Simulation summary

ordered SnGe0.5Si0.5O3 (space group R3) was studied in GGA-PBEsol, where its unit-cell volume (hexagonal axes) equals 424.1 Å³ and its number of atoms in the cell equals 30. Within r2SCAN+D4, HgSbAs (space group R3m) is found to have a unit-cell volume (hexagonal axes, 9 atoms) of 269.1 Å³.